PBEsol0 predicts that PtGeS (P2<sub>1</sub>3) has a unit cell volume of 197.5 Å³ and a number of atoms in the cell of 12.

r2SCAN gives K<sub>3</sub>Sr<sub>2</sub>IrO<sub>6</sub> (C2/m) a cell volume V (24 atoms) of 386.6 Å³.

r2SCAN gives Ca<sub>2</sub>Zn<sub>4</sub>B<sub>4</sub>ON (Cmmm) a conventional cell volume (Z = 2) of 291.6 Å³.

SevenNet-l3i5+D3(BJ) (machine-learned potential) gives CdGeCl<sub>6</sub> (R3) a unit-cell volume (hexagonal axes, Z = 3) of 602.5 Å³.